Mg8PtGe2 (C2/m) | DFT-r2SCAN | PDOS(EF) of platinum 5d orbitals per eV per atom of Pt 0.12 | PDOS(EF) of germanium 4s orbitals per eV per atom of Ge 0.021 | PDOS(EF) of germanium 4p orbitals per eV per atom of Ge 0.18
CsRb2LuTe3 (C2/m) | HSEsol | volume 48 Å3/atom
Ba4MgSi2N6 (Fddd) | DFT-r2SCAN | volume 18 Å3/atom
HfO2 (Pca21), complex of a Ta dopant on a Hf site and an Y dopant on a Hf site | DFT-HSE06 (remark: the host may rearrange around Y_Hf(+1)) | E_bind (energy released on pairing) for Fermi level at the host's own trapped hole's level -0.02 eV
RbPSSe2 (Immm) | DFT-r2SCAN | ΔEf -0.7 eV per atom
Ti2Ni3Sn2 (R3m) | DFT-r2SCAN | PDOS(EF) of titanium 3d orbitals per eV per atom of Ti 0.78 | PDOS(EF) of nickel 3d orbitals per eV per atom of Ni 0.46 | PDOS(EF) of tin 5s orbitals per eV per atom of Sn 0.008 | PDOS(EF) of tin 5p orbitals per eV per atom of Sn 0.15
Ca2MgWO6 (P21/c), (010) surface plane, O termination above O | DFT-r2SCAN | ESS − EV (filled surface states) 0.69 eV | half the trace of the surface stress tensor (tensile positive) 0.1 N/m
Au2ThBr4Cl2 (P42/mnm) | DFT-HSE06 | calculated minimum direct band gap 2.70 eV
Mn2NbSi (Fm-3m), double counting: fixed, bands: r2scan, kelvin: 600 | r2SCAN+DMFT at 600 K with a fixed double counting | percentage of magnetic-ion-derived states at the poorer edge of the DMFT gap Eg, reported as 0 if Eg is zero or set by a wide band 0.00 %
TaVGeC (P-6m2) | DFT-r2SCAN | volume 13 Å3/atom
CaFe3Si2O8(OH) (P21/c) | r2SCAN+U | Pugh's ratio B/G 2.09 | P-wave velocity VP 7.47 km s⁻¹ | S-wave velocity VS 4.04 km s⁻¹ | mean acoustic wave velocity 4.51 km s⁻¹ | Debye temperature θD 612 K | lower limit of lattice thermal conductivity 1.8 W m⁻¹ K⁻¹
NbNi2 (I4/mmm), neutral antisite Ni on the Nb sublattice, 27-atom cell, Ni-rich | AM05 (remark: doubtful: it includes the strain energy of another functional's geometry) | formation enthalpy 0.4 eV
LiBa4Ga5Se12 (P-421c) | optB88-vdW | ΔEf -1.3 eV per atom
X2-Y2SiO5 (C2/c) | DFT-r2SCAN | dimensionless Fröhlich coupling strength for electrons 2.46 | binding energy of the electron polaron 169 meV | polaron effective mass m*p (electron) 1.0 m₀ | mean longitudinal optical phonon energy 67 meV
NiBr2F8 (P-1) | r2SCAN+rVV10 | mean Bader basin volume V_Bader of Ni 9.1 Å3 | mean Bader basin volume V_Bader of Br 16.7 Å3 | mean Bader basin volume V_Bader of F 14.7 Å3
C19H11Cl2MnN3 (P-1) | DFT-HSE06 | calculated energy gap 2.5 eV
Cd7ZnTe8 (F-43m), F dopant on a Te site, site 16e at 0.38 0.38 0.38, in the growth that favours it most | r2SCAN+rVV10 with HSE06 band edges | defect formation energy at mid-gap 1.47 eV
YNpCl6 (C2) | r2SCAN+rVV10 | hole effective mass at 11° from the a axis 28 m₀
monoclinic GaTe | r2SCAN with spin–orbit coupling | undoped electrical conductivity over relaxation time at 600 K 2.9e-05 ×10¹⁸ per Ω m s | undoped electrical conductivity over relaxation time at 900 K 0.0034 ×10¹⁸ per Ω m s
C22H14F2 (P-1) | r2SCAN+rVV10 | C 2p electron count per atom (filled states) 2.8 | occupied C 2p band centre relative to the VBM -4.75 eV | H 1s electron count per atom (filled states) 0.7 | occupied H 1s band centre relative to the VBM -5.82 eV | F 2p electron count per atom (filled states) 5.3 | occupied F 2p band centre relative to the VBM -6.01 eV
NiPd2Sn4 (R-3m) | DFT-r2SCAN | ε1 at 633 nm -4.9 | optical dielectric constant (imaginary part, 633 nm) 24
Li4TaO4 (I4/m) | DFT-r2SCAN | shear elastic modulus 43.3 GPa | tensile modulus 111 GPa | Poisson coefficient 0.28 | calculated density 4.77 g/cc | bulk modulus B 82.6 GPa | universal anisotropy index (5G_V/GR + KV/KR − 6) 0.88
ZrMnGe (Pnma), (010) surface plane, 5.6 Å film | SCAN+rVV10 (remark: doubtful: it includes the strain energy of another functional's geometry) | specific surface energy 2.2 J m⁻²
Ti2VO5 (C2/c), (310) surface plane | r2SCAN+U | surface ionisation energy 4.5 eV
SrWON2 (P1), N vacancy, site 1a at 0.26 0.71 0.74 | r2SCAN with HSE06 band edges (remark: further charges may be stable) | emission bandwidth at 300 K for hole capture by a center of charge +2 0.32 eV
La4Sb3O4 (Amm2) | DFT-r2SCAN | ΔEf -2.7 eV per atom
amorphous SiBAlOxNy (Si:B:Al = 70:24:6, O:N = 83:17) | r2SCAN+rVV10 (remark: a learned potential made the glass; the cells have voids) | specific heat capacity in the harmonic approximation at 500 K 1.02 J/g·K | specific heat capacity in the harmonic approximation at 600 K 1.09 J/g·K
Ir/Si (100) interface | r2SCAN with HSE06 band edges (remark: this method failed a lab check: a barrier's change between two nitrides or other such compounds on Si or Ge) | n-type SBH 0.618 eV | p-type SBH 0.501 eV; vs observed: Ir on Si: Schottky barrier for electrons 0.77 eV (300 K, n-type; average where reported values spread), Schottky barrier for holes 0.25 eV ((001) face, laterally homogeneous, image-force corrected, I/V)
cubic SrF2 (110)/tetragonal InGaP2 (100) [zincblende (110)] heterointerface, coincidence cell 3 | r2SCAN+rVV10 with HSE06 band edges | band offset VBM(SrF2) − VBM(InGaP2) -4.65 eV | band offset CBM(SrF2) − CBM(InGaP2) 2.64 eV
Sc4Ni2PdAu (R-3m) | DFT-r2SCAN | mean Bader basin volume V_Bader of Sc 10.9 Å3 | mean Bader basin volume V_Bader of Ni 20.7 Å3 | mean Bader basin volume V_Bader of Pd 25.0 Å3 | mean Bader basin volume V_Bader of Au 27.8 Å3
LiCoGeO4 (Imma) | r2SCAN+U | E_above_hull 0.0 meV per atom | calculated density 5.16 g/cc
Ga2Al2As3Sb (Cmm2) | HLE17 | conduction-band effective mass 0.07 m₀